| Formula | Space group | Method | Result |
|---|---|---|---|
| Cs2KMoF6 | Fm-3m, #225 | r²SCAN | unit cell volume (Z = 4) 779.3 Å³ |
| Hf6Ga2As | P-62m, #189 | r²SCAN | cell volume (Z = 1) 175.8 Å³ |
| TaP | Fm-3m, #225 | MS2 | cell volume (Z = 4) 127.5 Å³ |
| RbTaB6O12 | R-3 | r2SCAN+rVV10 | unit cell volume (hexagonal axes) 713.4 Å³; number of atoms in the cell 60 |